Computed values

Q: What does DFT-PBEsol give for tetragonal ordered Mg0.5Cd0.5Se (P-4m2, No. 115)?
A: The lowest optical-branch frequency at the BZ center (negative for an imaginary mode) is 39.59 cm-1.

Q: What does DFT-PBEsol give for PtZnC4N4 (P42/mcm)?
A: The lowest optical-branch frequency at the BZ center (negative for an imaginary mode) is 38.36 cm-1, the mean electronic dielectric constant ε∞ is 2.781, the n_avg (long-wavelength limit, mean over directions) is 1.668 and the optical birefringence (extraordinary minus ordinary) is 0.130.

Q: What does DFT-PBEsol give for orthorhombic Fe3CuNi2Ge2 (Fmmm, No. 69)?
A: The lowest optical-branch frequency at the BZ center (negative for an imaginary mode) is 86.85 cm-1.

Task: estimate the PET-MAD-S 1.6 (machine-learned potential) result for trigonal KAgZrF6 (P312, No. 149).
Answer: lowest optical-branch frequency at the BZ center (negative for an imaginary mode) 26.62 cm-1

Task: estimate the PET-OMat-S (machine-learned potential) result for monoclinic Zn4SSeTe2 (Cm, No. 8) (+1.5% strain applied along the [010] axis).
Answer: lowest optical-branch frequency at the BZ center (negative for an imaginary mode) 43.85 cm-1

Q: What does PET-OMAD-S (machine-learned potential) give for delta′-Ti2N (under biaxial strain of -1% in the (100) plane)?
A: The lowest optical-branch frequency at the BZ center (negative for an imaginary mode) is 210.1 cm-1.

Q: What does DFT-HSE06 give for orthorhombic Y2CuAgSn (Amm2, No. 38) (under an applied pressure of 4 GPa)?
A: The lowest optical-branch frequency at the BZ center (negative for an imaginary mode) is 76.78 cm-1.

Q: What does DFT-HSE06 give for tetragonal RhPd2Sn (P4/mmm, No. 123) (keeping the RhNi2Sn lattice)?
A: The lowest optical-branch frequency at the BZ center (negative for an imaginary mode) is 159.8 cm-1.

Task: estimate the DFT-r2SCAN result for rhombohedral Au3AgZn4 (R-3m, No. 166) (under +3.38% shear between [0001] and [11-20]).
Answer: lowest optical-branch frequency at the BZ center (negative for an imaginary mode) 37.05 cm-1

Q: What does MACE-MPA-0 (machine-learned potential) give for rhombohedral SrNiAuCd (R3m, No. 160)?
A: The lowest optical-branch frequency at the BZ center (negative for an imaginary mode) is 63.43 cm-1.

Q: What does DFT-PBEsol give for Ru4Al3Si (Pmmm)?
A: The lowest optical-branch frequency at the BZ center (negative for an imaginary mode) is 113.5 cm-1, the λep is 0.314 and the average distance an electron travels between collisions at room temperature is 9.942 nm.

Task: estimate the PET-MAD-S 1.6 (machine-learned potential) result for Pb4MgS5 (R-3m) (at 1 GPa).
Answer: lowest optical-branch frequency at the BZ center (negative for an imaginary mode) 33.80 cm-1

Task: estimate the PET-OMat-S+D3(BJ) (machine-learned potential) result for monoclinic Bi2Sb4S3Te6 (Cm, No. 8).
Answer: lowest optical-branch frequency at the BZ center (negative for an imaginary mode) -26.18 cm-1

Q: What does Stillinger-Weber (force field) give for Zn3S2Te (I-4m2)?
A: The lowest optical-branch frequency at the BZ center (negative for an imaginary mode) is 90.08 cm-1.

Q: What does HSE12 give for tetragonal CdSe (P42/mnm, No. 136) (under +2.4% shear between [110] and [001])?
A: The lowest optical-branch frequency at the BZ center (negative for an imaginary mode) is 17.42 cm-1.

Task: estimate the DFT-HSE06 result for monoclinic RbPBr6 (C2/m, No. 12) (under biaxial strain of +3% in the (001) plane).
Answer: lowest optical-branch frequency at the BZ center (negative for an imaginary mode) 21.70 cm-1

Q: What does DFT-r2SCAN give for orthorhombic Ti2CdN (Cmcm, No. 63) (keeping the Zr2CdN lattice)?
A: The lowest optical-branch frequency at the BZ center (negative for an imaginary mode) is 37.44 cm-1.

Task: estimate the DFT-r2SCAN result for WC-type MoP (under biaxial strain of +1.5% in the (11-20) plane).
Answer: lowest optical-branch frequency at the BZ center (negative for an imaginary mode) 380.8 cm-1

Q: What does DFT-HSE06 give for tetragonal Ta3WMo2 (P4/mmm, No. 123)?
A: The lowest optical-branch frequency at the BZ center (negative for an imaginary mode) is 54.38 cm-1.

Q: What does DFT-r2SCAN give for zinc-blende SiGe (F-43m) (+2.4% biaxial strain in the (110) plane, other dimensions held)?
A: The lowest optical-branch frequency at the BZ center (negative for an imaginary mode) is 390.1 cm-1.

Q: What does HSE06+D3 give for rhombohedral CSbO3 (R-3m, No. 166) (keeping the CBiO3 lattice)?
A: The lowest optical-branch frequency at the BZ center (negative for an imaginary mode) is -191.4 cm-1.

Task: estimate the rVV10 result for monoclinic ZrPtS2Se2 (C2/m, No. 12).
Answer: lowest optical-branch frequency at the BZ center (negative for an imaginary mode) -99.28 cm-1

Q: What does DFT-PBEsol give for rhombohedral HgZn3STe3 (R3m, No. 160) (keeping the HgCd3STe3 lattice)?
A: The lowest optical-branch frequency at the BZ center (negative for an imaginary mode) is 18.15 cm-1.

Q: What does PET-OMat-S (machine-learned potential) give for monoclinic NbTiSn2Se8 (C2/m, No. 12)?
A: The lowest optical-branch frequency at the BZ center (negative for an imaginary mode) is -118.7 cm-1.

Q: What does rVV10 give for trigonal Zr2SnSSe5 (P3m1, No. 156)?
A: The lowest optical-branch frequency at the BZ center (negative for an imaginary mode) is 18.52 cm-1.

Task: estimate the DFT-r2SCAN result for Cd2HgMgSe4 (Pmm2).
Answer: lowest optical-branch frequency at the BZ center (negative for an imaginary mode) 24.52 cm-1

Q: What does MACE-MPA-0 (machine-learned potential) give for orthorhombic Y2Se3 (Fddd, No. 70)?
A: The lowest optical-branch frequency at the BZ center (negative for an imaginary mode) is 41.53 cm-1.

Q: What does DFT-HSE06 give for cubic Ni3SnN (Pm-3m, No. 221)?
A: The lowest optical-branch frequency at the BZ center (negative for an imaginary mode) is 67.36 cm-1.

Q: What does r2SCAN+D3(BJ) give for hexagonal YHBr2 (P63/mmc, No. 194) (biaxially strained by +2.4% in the (0001) plane, cell otherwise fixed)?
A: The lowest optical-branch frequency at the BZ center (negative for an imaginary mode) is 16.85 cm-1.

Q: What does SevenNet-l3i5 (machine-learned potential) give for tetragonal AgMn2TlTe4 (I-42m, No. 121)?
A: The lowest optical-branch frequency at the BZ center (negative for an imaginary mode) is 36.85 cm-1.

Q: What does DFT-r2SCAN give for half-Heusler HfRhAs (F-43m, No. 216)?
A: The lowest optical-branch frequency at the BZ center (negative for an imaginary mode) is 176.3 cm-1 and the optical birefringence (extraordinary minus ordinary) is 0.000.

Task: estimate the SevenNet-l3i5 (machine-learned potential) result for rhombohedral ordered In0.5Al0.5Sb (R3m, No. 160).
Answer: lowest optical-branch frequency at the BZ center (negative for an imaginary mode) 25.11 cm-1